Computed values

[HISS] NiCo4Ge2 in No. 166, (0001) in-plane biaxial strain of +1.5%, no out-of-plane cell relaxation: calculated E_g = 0.00 eV
[optB88-vdW] ZrTi2Se6 in R-3: calculated E_g = 0.00 eV
[hybrid DFT (HSE06)] KNa2NbBr8 in No. 2: calculated E_g = 1.60 eV
[hybrid DFT (HSE06)] Ca2(O2)F2 in No. 12: calculated E_g = 5.81 eV
[hybrid DFT (HSE06)] SrIr2SiGe in No. 107: calculated E_g = 0.00 eV
[hybrid DFT (HSE06)] Rb2NaAl6F21 in C2: calculated E_g = 9.57 eV
[rev-vdW-DF2] ordered Cd0.8Mg0.2S0.6Te0.4 in No. 160: calculated E_g = 0.00 eV
[hybrid DFT (HSE06)] Ca2ZnPtN in No. 123: calculated E_g = 0.00 eV